Calculated properties

HfBr2F2 (P4/mmm)
functional: HSE06+D3
total magnetic moment: 0.00 μB/formula unit

Ba6PtAs2N (P21/c)
functional: r2SCAN+rVV10
magnetic moment per formula unit: 1.0 μB

Lu8Bi7TaO32 (C2)
functional: r2SCANh
net moment per formula unit: 0.00 μB

V6PdAs (Pm-3)
functional: r2SCAN meta-GGA
net magnetic moment: 2.90 μB/formula unit